Ti5Al2CN2 in R-3m by r²SCAN → unit cell volume (hexagonal axes) 379.5 Å³, number of atoms in the cell 30
intermetallic Ti3Sn in Pm-3m by PET-OMat-S (machine-learned potential) → volume of the conventional unit cell (4 atoms) 71.90 Å³
intermetallic Li17Mg12 in I-43m by PBEsol → volume of the conventional unit cell (Z = 2) 1192 Å³
ordered Mg0.5Zn0.5Se in Pmm2 by PBEsol (remark: doubtful: it relaxed to a cell whose proportions differ from the given one's by over 8%) → unit-cell volume (4 atoms) 96.98 Å³, volume per atom 24.24 Å³
rubidium aluminum sulfide RbAlS2 in Ama2 by PET-OMat-S+D3(BJ) (machine-learned potential) → volume of the unit cell 488.0 Å³, number of formula units Z 4, volume per atom 30.50 Å³
PdGe (palladium monogermanide) in P213 by r²SCAN → cell volume 125.7 Å³, number of atoms in the cell 8
intermetallic Zr2TaMo3 in P2/m by SevenNet-0 (machine-learned potential) → cell volume V 109.6 Å³, number of atoms in the cell 6, volume per atom 18.26 Å³
ZrCl3 (zirconium(III) chloride) in P63/mcm by vdW-DF2 → unit cell volume 226.8 Å³, number of atoms in the cell 8
scheelite-type calcium selenate by HSE06 → volume of the unit cell (Z = 4) 301.1 Å³
hafnium zirconium titanium telluride HfZrTiTe6 in P312 by HSE06+D3(BJ) → conventional cell volume 241.6 Å³, number of atoms in the cell 9
LiYF4 (lithium yttrium fluoride) in I41/a by SCAN → conventional cell volume 283.9 Å³, number of atoms in the cell 24
zinc-blende nickel monoxide by MACE-MPA-0 (machine-learned potential) → conventional cell volume 97.37 Å³, number of formula units Z 4
PbMgSb4O12 in P-31m by PBEsol → unit-cell volume (18 atoms) 235.5 Å³, volume per atom 13.09 Å³
Zr4SiC2 in Cmcm by r²SCAN → cell volume 453.3 Å³, number of formula units Z 4
intermetallic PtCo7 in P-6m2 by SevenNet-0 (machine-learned potential) → cell volume (8 atoms) 92.85 Å³, volume per atom 11.61 Å³
In2NTe in R-3m by PET-OMat-S (machine-learned potential) → conventional cell volume (hexagonal axes, 12 atoms) 251.4 Å³
Mg4Pb4TeS3Se4 in P1 by SevenNet-l3i5 (machine-learned potential) → conventional cell volume 403.6 Å³, number of atoms in the cell 16, volume per atom 25.22 Å³
intermetallic In3Ga in I4/mmm by r²SCAN → unit cell volume 193.7 Å³, number of formula units Z 2
intermetallic TiZnGa in P-6m2 by r²SCAN → volume of the conventional unit cell 45.17 Å³, number of formula units Z 1
potassium palladium hydride KPdH2 in Cmcm by r2SCAN+rVV10 → cell volume 262.7 Å³, number of formula units Z 4
BaHfPb2O6 in P4mm by r²SCAN → unit cell volume (Z = 1) 149.8 Å³, volume per atom 14.98 Å³
CrTa2Se4 in C2/m by PBEsol → cell volume (Z = 2) 263.3 Å³
intermetallic MnCoFe2 in P4/mmm by MACE-MPA-0 (machine-learned potential) → unit cell volume 46.00 Å³, number of atoms in the cell 4
MgAl2GeN4 in I-42m by r²SCAN → unit cell volume 176.6 Å³, number of formula units Z 2